| formula | symmetry | theory | result |
|---|---|---|---|
| K$_2$Li$_2$SiSe$_4$ | No. 13 | r2SCAN | frequency of the highest optical mode at q = 0 neglecting LO–TO splitting 449 cm⁻¹; frequency ω of the phonon with the highest Raman intensity 219 cm⁻¹; scattering efficiency S of the strongest band at Raman shifts above 50 cm⁻¹ 402.5 10⁻⁹ per cm and steradian; total Raman scattering efficiency above 50 cm⁻¹ (excluding LO modes) 880.5 10⁻⁹ per cm and steradian; integrated intensity of the dominant Raman line normalised to the sum over all lines above 50 cm⁻¹ (LO lines excluded) 46 % |
| Tb$_3$Nb$_2$B$_{10}$ | No. 191 | PBE | formation energy per atom -0.7 eV atom⁻¹ |